Crystal; Space group; Functional; Resistivity at 300 K of a square wire 8 nm wide in r2SCAN, with any correction for spin-orbit coupling [μΩ cm]; Drude lifetime of the electrons at 300 K in r2SCAN, with any correction for spin-orbit coupling [fs]; Phonon-limited resistivity at 77 K by Ziman's formula in r2SCAN, with any correction for spin-orbit coupling [μΩ cm]; Plasma energy in r2SCAN, with any correction for spin-orbit coupling [eV]; Rise of the phonon-limited resistivity with temperature at 300 K in r2SCAN, with any correction for spin-orbit coupling [% per K]; Ratio of the highest to the lowest resistivity by direction
Ti2Ge3Si; Pmma; r²SCAN; 36.9; 23.4; 2.20; 2.98; 0.399; 3.44